{"compound": "Ca2PdO4", "space_group": "Pbam", "system": "La on Ca's site", "method": "r2SCAN with HSE06 band edges", "remark": "further charges may be stable", "ε(+1/0) − E_v [eV]": 1.71, "E_c − ε(+1/0) [eV]": 0.73}
{"compound": "Ga12PtZn6", "space_group": "R-3, rhombohedral", "method": "r²SCAN", "width of the photon-energy range with hyperbolic dispersion [eV]": 0.00, "interband ε_2 averaged over 800–2500 nm": 88}
{"compound": "Cu3LiSSe", "space_group": "P3m1, trigonal", "method": "LDA", "volume per atom [A^3/atom]": 18.8}
{"compound": "C16H28Cl2F6P2Pd", "space_group": "P-1, triclinic", "method": "r2SCAN with spin–orbit coupling", "valence-band spin-splitting energy [meV]": 0.00, "k-linear spin-splitting coefficient of the valence band [eV Å]": 0.00, "spin splitting of the conduction band [meV]": 0.00, "conduction-band spin-splitting constant α [eV Å]": 0.00}
{"compound": "thallium carbonate (Tl2CO3)", "space_group": "C2/m, monoclinic", "method": "r2SCAN+rVV10", "band gap pressure coefficient [meV/GPa]": -112, "theoretical ∂E_g/∂(ln V) [eV]": 2.78, "theoretical rate of change of the minimum vertical gap with the natural logarithm of volume [eV]": 2.07, "hydrostatic bulk modulus [GPa]": 24.8}
{"compound": "Ti3O", "space_group": "P-31c", "system": "at 300 K", "lab value": "Ti3O (phase not stated): thermal conductivity = 2.92 W/(m K) (300 to 1100 K)", "method": "r²SCAN", "remark": "metallic, and in good metals electrons carry most of the heat; the lattice part leaves out scattering by electrons, so may be too high", "carrier thermal conductivity LσT at 300 K calculated with PBEsol [W/mK]": 5.8, "lattice thermal conductivity [W/mK]": 17, "lattice thermal conductivity κ_l in the absence of isotopic disorder [W/mK]": 18, "lattice contribution to the thermal conductivity with 100 nm grains [W/mK]": 11, "lattice component of thermal diffusivity [mm²/s]": 6.7, "isochoric heat capacity per unit volume [MJ/(m³ K)]": 2.57, "mode-heat-capacity-weighted average anharmonic linewidth as a percentage of frequency": 0.49}
{"compound": "Br6RbScV", "space_group": "P-31c, trigonal", "method": "r2SCAN+U+rVV10", "ab-plane effective electron mass [m0]": 22}
{"compound": "Al3La5Ni2", "space_group": "Cmcm, orthorhombic", "system": "(110) surface plane", "method": "the study of adsorption in HSE06+D4 (starting from r2SCAN's structures)", "HSE06-D4 E_ad of H [eV]": -1.00, "energy of adsorption of CO from the D4-corrected HSE06 hybrid functional [eV]": -3.23, "HSE06-D4 adsorption energy of H relative to that of CO [eV]": 2.23}
{"compound": "Ir5MoV4", "space_group": "P4/mmm, tetragonal", "method": "r²SCAN", "volume per atom [A^3/atom]": 13.9}
{"compound": "Ca3Pt4Al7", "space_group": "I4/mmm", "method": "r²SCAN", "formation enthalpy [eV atom⁻¹]": -0.76}
{"compound": "O12UY6", "space_group": "R-3, rhombohedral", "system": "hole carriers", "method": "HSE06 with spin–orbit coupling", "remark": "The holes are so heavy that they may hop rather than move in bands, which the calculation assumes", "peak thermoelectric power factor per relaxation time at 300 K [×10¹⁰ W/(m K² s)]": 18, "peak thermoelectric power factor per relaxation time at 600 K [×10¹⁰ W/(m K² s)]": 19, "peak thermoelectric power factor per relaxation time at 900 K [×10¹⁰ W/(m K² s)]": 19}
{"compound": "BeHg3S4", "space_group": "P-43m, cubic", "method": "r2SCAN+SOC", "formation enthalpy [eV atom⁻¹]": -0.46}
{"compound": "NRe2Zr4", "space_group": "Fd-3m, cubic", "method": "r²SCAN", "C11 [GPa]": 302, "C12 [GPa]": 139, "C44 [GPa]": 83.8}
{"compound": "Ge2B2O5", "space_group": "P1", "method": "r²SCAN", "C11 [GPa]": 100, "C12 [GPa]": 30.4, "C13 [GPa]": 29.0, "C22 [GPa]": 75.7, "C23 [GPa]": 17.8, "C33 [GPa]": 131}
{"compound": "Ca2Ni6P5", "space_group": "I4/mmm, tetragonal", "method": "r²SCAN", "bulk resistivity at room temperature [μΩ·cm]": 25.0}
{"compound": "Br2LaS2Sb", "space_group": "P2_1/c, monoclinic", "method": "r2SCAN, corrected for spin-orbit coupling", "formation enthalpy [eV atom⁻¹]": -1.52}
{"compound": "palladium(II) fluorosulfate (PdS2O6F2)", "space_group": "P-3, trigonal", "method": "r2SCAN+rVV10", "electron band mass [m0]": 35.00}
{"compound": "beta-quartz silica", "system": "(10-11) surface plane, outermost layer O, subsurface Si", "method": "r²SCAN", "outward relaxation of surface O atoms relative to the slab center [Å]": -0.37}
{"compound": "AuHfZn2", "space_group": "F-43m, cubic", "method": "r²SCAN", "wavelength at the reflectance minimum [nm]": 430, "minimum reflectance of the dip [%]": 42}
{"compound": "YAgSiS4", "space_group": "P21/m", "method": "r²SCAN", "energy spacing of the two uppermost valence bands [eV]": 0.15}
{"compound": "C24H26N2O18", "space_group": "P-1, triclinic", "method": "r2SCAN+rVV10", "energy above hull (E_hull) [meV per atom]": 139, "cohesive energy [eV atom⁻¹]": 5.00, "density [g/cm^3]": 1.72}
{"compound": "BiBr6KSn", "space_group": "P4_2nm, tetragonal", "method": "r2SCAN+rVV10", "mean energy of the filled tin 5s states measured from the valence band edge [eV]": -5.12, "number of 5p electrons per tin atom in filled states": 1.4, "number of 4p electrons per bromine atom in filled states": 5.4, "mean energy of the filled bromine 4p states measured from the valence band edge [eV]": -2.21}
{"compound": "C2InTi4Zn", "space_group": "P-6m2, hexagonal", "method": "r²SCAN", "interband imaginary permittivity ε″ at 0.5 eV": 31, "interband imaginary permittivity ε″ at 0.75 eV": 34, "interband imaginary permittivity ε″ at 1 eV": 24, "interband imaginary permittivity ε″ at 1.25 eV": 21, "interband imaginary permittivity ε″ at 1.5 eV": 20, "interband imaginary permittivity ε″ at 2 eV": 16}
{"compound": "SrNiF6", "space_group": "R-3m", "method": "r2SCAN+U", "ab-plane effective electron mass [m0]": 4.9, "effective electron mass in the c direction [m0]": 2.1}
{"compound": "AgCoS2", "space_group": "R-3m", "method": "HSE06", "theoretical band gap [eV]": 1.28}
{"compound": "C5HfZr4", "space_group": "I4/mmm, tetragonal", "method": "r²SCAN", "shortest Hf–C bond length [Å]": 2.33, "shortest Zr–C bond length [Å]": 2.33}
{"compound": "K2N4NpPa", "space_group": "P2/m, monoclinic", "method": "HSE06", "theoretical smallest direct band-gap energy E_g,dir [eV]": 2.47}
{"compound": "La3Pt8Au", "space_group": "R3m", "method": "r²SCAN", "real part of the dielectric constant at a wavelength of 633 nm": 2.5, "imaginary dielectric function ε_2(633 nm)": 20}
{"compound": "Au2GeSb", "space_group": "Pmmn, orthorhombic", "method": "r²SCAN", "Bader partial charge averaged over Au sites [e]": -0.46, "Bader partial charge averaged over Ge sites [e]": 0.47, "Bader partial charge averaged over Sb sites [e]": 0.45}
{"compound": "InSbTi4", "space_group": "C2/m, monoclinic", "method": "r²SCAN", "minimum Ti–Ti interatomic distance [Å]": 2.83, "shortest Ti–Sb bond length [Å]": 2.91, "shortest Ti–In bond length [Å]": 2.92}
{"compound": "AlHo2Si2", "space_group": "Immm, orthorhombic", "method": "r²SCAN", "unscreened Drude plasma energy [eV]": 4.13, "lowest of the three principal unscreened plasma energies [eV]": 3.19, "energy of the lowest plasmon mode [eV]": 15.54, "solar absorptance of an opaque sample [%]": 49, "daylight transmittance of a 10 nm film [%]": 22, "width of the photon-energy range with hyperbolic dispersion [eV]": 0.00}
{"compound": "AgPd2Sr5", "space_group": "I4/mcm, tetragonal", "method": "r²SCAN", "theoretical band gap [eV]": 0.00}